Computed values

According to GGA-PBEsol, monoclinic TiPd2Au4 (C2/m) has an average volume per atom of 15.9 Å³ per atom.
According to r²SCAN, Hg2GeO4 (Fddd) has a second-order elastic constant C11 of 106 GPa, a second-order elastic constant C12 of 36.8 GPa, a second-order elastic constant C13 of 130 GPa, a second-order elastic constant C22 of 43.9 GPa, a second-order elastic constant C23 of 43.4 GPa and a second-order elastic constant C33 of 282 GPa.
At the r²SCAN level, tetragonal La2Ir3AgGe4 (P-4m2) shows a bare plasma frequency ω_pl of 3.89 eV, an RMS Fermi velocity of 4.92 ×10⁵ m/s, a ρ·λ of 16.7 ×10⁻¹⁶ Ω m², a minimum unscreened plasma frequency of 1.95 eV, a plasma frequency along the direction where it is highest of 4.56 eV and a resistivity–mean free path product along the best axis of 12.2 ×10⁻¹⁶ Ω m².
At the r²SCAN level, LiAg3Ir2O6 (C2/m) shows a worst-axis resistivity scaling figure of merit ρ_0 × λ of 102 ×10⁻¹⁶ Ω m² and a spin polarisation of the current of -100 %.
According to r²SCAN, monoclinic Ag2HfF7 (C2/c) (remark: has imaginary modes) has a most negative phonon frequency of -19 1/cm, a frequency of the highest phonon mode of 544 1/cm and a zone-center wavenumber ν_LO of the highest longitudinal mode of 543 1/cm.
According to HSE, triclinic La4Mn3TiO12 (P-1) has a largest magnitude of the magnetisation integrated over one Mn-centred atomic sphere of 4.12 μB.
According to r2SCAN+rVV10, thiourea (CH4N2S) (Pnma) has a hole effective mass along the c axis of 0.79 m0 and a m_h* (∥ a) of 0.93 m0.
At the r²SCAN level, tetragonal TiTa2Pd (P4mm) shows a Ti 3d PDOS at E_F (states/eV/Ti atom) of 0.83, a Ta 5d PDOS at E_F (states/eV/Ta atom) of 0.72 and a Pd 4d PDOS at E_F (states/eV/Pd atom) of 0.29.
At the Boltzmann equation in PET-MAD, on a structure that the potential relaxed and DFT didn't level, monoclinic BeNb2O4 (Pm) (temperature: 300) shows a MLIP-BTE average phonon linewidth normalized by frequency at room temperature of 12.71 %.
At the r2SCAN + spin-orbit coupling level, monoclinic selenium (C2/c) shows a hole-band spin splitting of 0.00 meV, a valence-band linear Rashba/Dresselhaus spin-splitting coefficient of 0.00 eV Å, a spin splitting of the conduction band of 0.00 meV and a spin-splitting coefficient α for conduction electrons of 0.00 eV Å.
According to r²SCAN, Y2ScAuN (P4/mmm) has a bulk modulus of 107 GPa.
At the r2SCAN+rVV10 level, cubic ScAs (100) on top of α-W (100), fit 3 shows an ideal work of separation of 3.00 J m⁻², a shortest distance across the interface of 2.51 Å and a Φ(ScAs) − Φ(W) of -0.167 eV.